Calculated properties

With r2SCAN+rVV10, we obtain for RbTl2HoBr6 (R3) an electron density-of-states effective mass of 3.9 mₑ, a 300 K effective density of conduction-band states NC of 2e+20 per cm³, a gap to the next-higher conduction band of 0.16 eV, a hole eff. mass of 3.8 mₑ, a hole DOS effective mass of 4.4 mₑ and a valence band effective density of states Nv at 300 K of 2.3e+20 per cm³.
Calculations on YbMnF5 (C2/c) with r2SCAN+U yield an electron density-of-states effective mass of 16 mₑ, a 300 K effective density of conduction-band states NC of 1.6e+21 per cm³, a splitting between the lowest CB and the next like-spin CB of 0.00 eV, an energy separation to the opposite-spin conduction band minimum of 3.87 eV, a hole eff. mass of 4.3 mₑ and a hole DOS effective mass of 4.4 mₑ.